| Compound | Space group | Theory | Result |
|---|---|---|---|
| RuLiGe | P4/nmm, tetragonal | DFT (r2SCAN) | density 6.05 g/cm³; cohesive energy 4.17 eV/atom; states at Fermi level 0.48 per eV per atom |
| Al2NbLi | I4/mmm, tetragonal | DFT (r2SCAN) | density 3.97 g/cm³; energy above competing phases 255 meV/atom; cohesive energy 3.88 eV/atom; states at Fermi level 0.54 per eV per atom |